Calculated properties

## double perovskite La2CuIrO6 (space group #2)
r2SCAN results
second-order elastic constant C44: 69.4 GPa
second-order elastic constant C55: 51.7 GPa
second-order elastic constant C66: 12.6 GPa
second-order elastic constant C14: -3.0 GPa
second-order elastic constant C15: -10.1 GPa
second-order elastic constant C16: 8.1 GPa

## Cr2O(PO4)2 (space group Pnma)
r2SCAN+U results
second-order elastic constant C11: 229 GPa
second-order elastic constant C12: 71.0 GPa
second-order elastic constant C13: 54.0 GPa
second-order elastic constant C22: 262 GPa
second-order elastic constant C23: 27.0 GPa
second-order elastic constant C33: 99.9 GPa

## Ba2 Bi1 P1 Sn1 (space group #11)
r2SCAN+rVV10 results
second-order elastic constant C11: 39.0 GPa
second-order elastic constant C12: 19.2 GPa
second-order elastic constant C13: 22.1 GPa
second-order elastic constant C22: 49.7 GPa
second-order elastic constant C23: 21.1 GPa
second-order elastic constant C33: 37.0 GPa

## Ca1 Mn1 O8 P2 (space group #12)
r2SCAN+U results
second-order elastic constant C44: 79.2 GPa
second-order elastic constant C55: 55.8 GPa
second-order elastic constant C66: 65.0 GPa
second-order elastic constant C15: -25.7 GPa
second-order elastic constant C25: -25.0 GPa
second-order elastic constant C35: -14.2 GPa

## Au4 Ga2 Sr3 (space group #12)
r2SCAN results
second-order elastic constant C44: 16.3 GPa
second-order elastic constant C55: 18.4 GPa
second-order elastic constant C66: 19.5 GPa
second-order elastic constant C15: 1.5 GPa
second-order elastic constant C25: -7.2 GPa
second-order elastic constant C35: -5.3 GPa

## As2 S3 Sb1 Y6 (space group #12)
r2SCAN results
second-order elastic constant C11: 186 GPa
second-order elastic constant C12: 30.4 GPa
second-order elastic constant C13: 32.1 GPa
second-order elastic constant C22: 152 GPa
second-order elastic constant C23: 68.8 GPa
second-order elastic constant C33: 149 GPa

## La2 Mg1 Pd3 Sn4 (space group #115)
r2SCAN results
second-order elastic constant C11: 131 GPa
second-order elastic constant C12: 47.3 GPa
second-order elastic constant C13: 77.9 GPa
second-order elastic constant C33: 119 GPa
second-order elastic constant C44: 34.2 GPa
second-order elastic constant C66: 33.9 GPa

## Au1 Cu1 Mg3 Pd1 Y3 (space group #174)
r2SCAN results
second-order elastic constant C11: 95.9 GPa
second-order elastic constant C12: 49.2 GPa
second-order elastic constant C13: 67.5 GPa
second-order elastic constant C33: 87.0 GPa
second-order elastic constant C44: 37.7 GPa